Calculated properties

## MgTiCu2 (Fm-3m, No. 225)
r2SCAN meta-GGA results
unscreened plasma energy of free electrons: 4.28 eV
lowest plasmon: 14.12 eV
plasmonic quality −ε1/ε2 at 633 nm: 0.22
sunlight absorbed by an opaque piece: 44 %
daylight through a 10 nm film: 36 %
mean interband ε2 from 800 to 2500 nm: 34